Crystal; Space group; Method; Remark; Result
Mo; Im3̄m; OFR2; -; "unit cell volume (2 atoms) 30.88 Å³; volume per atom 15.44 Å³"
Ba2IrZnO6; Fm-3m; r2SCAN; not the ground state; "unit cell volume (40 atoms) 530.6 Å³; volume per atom 13.27 Å³"
BaPdIn₄; Pmma; r2SCAN; -; "cell volume 319.2 Å³; number of formula units Z 2; volume per atom 26.60 Å³"
MoSeTe; P6̄m2; PET-OMat-S+D3(BJ) (machine-learned potential); -; volume of the unit cell (Z = 2) 131.0 Å³
Rb₂Pd₃S₄; Fmmm; r2SCAN+rVV10; -; "volume of the conventional unit cell (36 atoms) 866.9 Å³; volume per atom 24.08 Å³"
HfTiO4; I41/a; PBEsol; -; "cell volume 252.1 Å³; number of atoms in the cell 24; volume per atom 10.50 Å³"
BeSe₂; Pnnm; PET-OMAD-S (machine-learned potential); -; "unit cell volume 102.9 Å³; number of formula units Z 2"
murdochite (PbCu₆O₈); -; r2SCAN; -; "cell volume 788.4 Å³; number of formula units Z 4"